Simulation summary

When Sn2AgRhBa [I-4m2] is calculated with r²SCAN, the energy above hull (E_hull) is 105 meV atom⁻¹, the cohesive energy per atom is 3.83 eV/atom, the D(EF) is 0.72 per eV per atom, the band value of the electronic specific heat coefficient is 8.50 mJ/(mol K²), the ρ is 7.58 g/cc and the E_form (SOC) is -0.454 eV/atom.
When TaNb2Se4S2 [Cm] is calculated with r²SCAN+rVV10, the energy above hull (E_hull) is 13 meV atom⁻¹, the cohesive energy per atom is 5.38 eV/atom, the D(EF) is 0.19 per eV per atom, the band value of the electronic specific heat coefficient is 4.05 mJ/(mol K²), the ρ is 6.40 g/cc and the E_form (SOC) is -1.058 eV/atom.
We ran r²SCAN+rVV10 on Bi4AgRhLa2 [P-4m2] and found that its energy above hull (E_hull) is 85 meV atom⁻¹, its cohesive energy per atom is 4.11 eV/atom, its D(EF) is 0.61 per eV per atom, its band value of the electronic specific heat coefficient is 11.44 mJ/(mol K²), its ρ is 10.08 g/cc and its E_form (SOC) is -0.639 eV/atom.
When Au3Ca2Ge [Pmm2] is calculated with r²SCAN, the energy above hull (E_hull) is 35 meV atom⁻¹, the cohesive energy per atom is 3.79 eV/atom, the D(EF) is 0.32 per eV per atom, the band value of the electronic specific heat coefficient is 4.56 mJ/(mol K²), the ρ is 9.33 g/cc and the E_form (SOC) is -0.748 eV/atom.